Simulation summary

Within PBE+U, SrNi2O4 [Pnma] is found to have a conventional cell volume of 310.8 Å³ and a number of atoms in the cell of 28.